First-principles data

[HSE06] ZrTa2O6 in P21/c: unit-cell volume (Z = 2) = 216.9 Å³
[HSE06] Mg₄GaSn in P4/mmm, #123: unit-cell volume (6 atoms) = 146.1 Å³